When HfRh₅In₄ in P4/mmm is calculated with r2SCAN, the Hf 5d partial density of states at the Fermi level per eV per Hf atom is 0.28, the Rh 4d partial density of states at the Fermi level per eV per Rh atom is 0.65, the In 5s partial density of states at the Fermi level per eV per In atom is 0.034 and the In 5p partial density of states at the Fermi level per eV per In atom is 0.24.